r2SCAN meta-GGA run on Sc3CSb [Cmcm, #63] finished: electrons outside the atoms per formula unit = 0.14
r2SCAN meta-GGA run on LaTiAs [P4/nmm, #129] finished: electrons outside the atoms per formula unit = 0.03
r2SCAN meta-GGA run on ScMg4Zr2 [I4/mmm, #139] finished: electrons outside the atoms per formula unit = 0.13
r2SCAN meta-GGA run on Y6Al2N [Fm-3m, #225] finished: electrons outside the atoms per formula unit = 0.69